* Cd₇Zn₈SnTe₁₂Se₄ (space group No. 1), gap: HSE06, wavelength: 589, thickness: 500: r2SCAN with spin-orbit coupling, by independent particles and with the shift to HSE06's gap, at long wavelengths independent-particle refractive index with SOC in the long-wavelength limit 2.76, static birefringence Δn (IPA, with SOC) 0.068